Simulation summary

At the r2SCAN+rVV10 level, ordered Mg0.5Cd0.5Te [I-42d] (at a temperature of 300 K) shows a median mean free path Λ of thermal energy carriers of 190 nm, a κ-weighted median phonon speed of 1.7 km/s and a median phonon scattering time for heat-carrying modes of 99 ps.
At the PBEsol level, BaRuO3 [P21/m] shows a bulk modulus B0 of 132 GPa.
According to r2SCAN+rVV10, C10H10O5Pb [P-1] has an elastic tensor component C11 of 52.4 GPa, an elastic tensor component C12 of 19.0 GPa, an elastic tensor component C13 of 10.1 GPa, an elastic tensor component C22 of 34.4 GPa, an elastic tensor component C23 of 11.5 GPa and an elastic tensor component C33 of 18.6 GPa.
According to r2SCAN+D3(BJ)-ATM, a substitutional Cu impurity at the Pd site (13-fold site) in Pd3Ge [I4/mcm] (substituted fraction x = 1/24) has an average DOS within approximately ±0.4 eV of the Fermi level of 0.282 states/eV per atom.
According to r2SCAN, Ti2Pd9Te [P4/mmm] has a σ_abs/V for a small spherical nanoparticle in water at λ = 400–700 nm of 9.7 μm²/μm³ and a σ_abs/V for a small spherical nanoparticle in water at λ = 700–1350 nm of 2.8 μm²/μm³.
According to r2SCAN, Li2In3Bi3 [R3m] has an average volume per atom of 31.9 Å3/atom.
At the PBEsol level, ordered Rb0.5K0.5O3 [C2/m] (remark: without LO-TO splitting) shows a highest optical phonon frequency at Γ of 1338 1/cm.
At the r2SCAN level, BaIr2In5 [Immm] shows an average volume per atom of 24.4 Å3/atom.
According to r2SCAN, ZrRuRhZn [Pmmm] has a mean Bader effective charge QB of Zr of 1.62 e, a mean Bader effective charge QB of Ru of -0.85 e, a mean Bader effective charge QB of Rh of -0.96 e and a mean Bader effective charge QB of Zn of 0.19 e.
According to r2SCAN+rVV10, PdAu2F8 [C2/m] has a formation enthalpy of -1.15 eV/atom.
According to r2SCAN, harmonic, ZnSnO2F2 [Pmma] (element: Sn) has a frequency of the lowest-lying optic mode at the Brillouin-zone centre (r²SCAN, imaginary taken as negative) of 49 1/cm, a largest vibrational wavenumber at the Brillouin-zone centre (r2SCAN, LO shift omitted) of 770 1/cm, a r2SCAN minimum phonon frequency ω_min over cell-doubling modes (< 0 if imaginary) of 22 1/cm, a wavenumber of the largest imaginary mode at the r²SCAN level (written as negative, 0 if absent) of 0 1/cm, a r²SCAN maximum phonon frequency ω_max of 770 1/cm and an average phonon frequency ⟨ω⟩ calculated with r2SCAN of 319 1/cm.
At the r2SCAN+D4 level, Nb2S [Cmcm] shows a density ρ of 7.24 g/cm^3, an energy above the convex hull of competing phases of 17 meV/atom and a DOS at EF of 0.37 per eV per atom.
At the r2SCAN+U level, rutile ferrous fluoride [P42/mnm] shows an rms displacement of Fe along c at 298 K of 0.079 Å, a u_rms of Fe perpendicular to c at 298 K of 0.087 Å, an rms displacement of F along c at 298 K of 0.095 Å and a u_rms of F perpendicular to c at 298 K of 0.119 Å.
At the r2SCAN+rVV10 level, the Ca-ended calcium zirconate (010)–lead(111) interface (remark: this method failed a lab check: a work of adhesion's change between two substrates) shows a work of separation of 0.59 J m⁻², an effective work of adhesion min(W_sep, 2γ_metal) of 0.59 J m⁻² and a Young contact angle θY of 75 °.
According to r2SCAN+rVV10, amorphous C57Si27H16 at 2.452 g/cm³ (remark: a learned potential made the glass) has a modulus of elasticity in tension of 197.705 GPa, an average bond length of 1.778 Å, an energy of formation from the elements of 0.335 eV/atom and a hydrostatic pressure of 2.349 GPa.
At the PBEsol level, In3Al2AsSb4 [R3m] (-0.5% (0001) biaxial strain) shows an average volume per atom of 30.8 Å3/atom.
According to r2SCAN, TiNb3Ir4 [P4/mmm] has a D(EF) with spin-orbit interaction of 0.67 per eV per atom and a cohesive energy with SOC of 6.84 eV/atom.
According to r2SCAN+rVV10, SrGa2Te4 [I422] has an electron occupation of the 4s subshell per gallium atom of 1.2, a Ga 4s-band center vs. VBM (occupied states) of -6.62 eV, an electron occupation of the 4p subshell per gallium atom of 1.9, an electron occupation of the 5s subshell per tellurium atom of 1.7, a Te 5s-band center vs. VBM (occupied states) of -10.52 eV and an electron occupation of the 5p subshell per tellurium atom of 4.5.
According to r2SCAN+U, Na6CoCl8 [R-3m] has an avg. Bader vol. (Na) of 9.2 Å3, an avg. Bader vol. (Co) of 10.9 Å3 and an avg. Bader vol. (Cl) of 33.8 Å3.
At the r2SCAN level, Sc3Co [Pnma] shows a closest Sc–Co contact distance of 2.42 Å.
At the r2SCAN level, KTlOs2O8 [C2/m] shows an electric field gradient Vzz at K of -2.51 ×10²¹ V/m², a potassium electric field gradient (EFG) asymmetry parameter of 0.10, an abs(CQ) for K of 3.66 MHz, a highest K NQR frequency of 1.83 MHz, an electric field gradient Vzz at Tl of -6.41 ×10²¹ V/m² and a thallium electric field gradient (EFG) asymmetry parameter of 0.14.
According to HSE06, C4SiGe5 [Cm] has a formation enthalpy of 0.61 eV/atom.
According to r2SCAN, HfZrCN [P4/mmm] has a formation enthalpy of -1.56 eV/atom.
According to WC, BaPbSe2 [R-3m] has a calculated minimum direct band gap of 1.455 eV.